PBEsol predicts that hcp Cd [No. 194] (at 3 GPa) (remark: without LO-TO splitting) has a highest-frequency Γ mode without LO–TO splitting of 132 cm-1.
r²SCAN+rVV10 gives rhombohedral LiAgNb₂O₆ [No. 148] a density of 5.41 g/cm³, an energy above the convex hull of competing phases of 29 meV per atom and a cohesive energy (E_coh) of 5.99 eV atom⁻¹.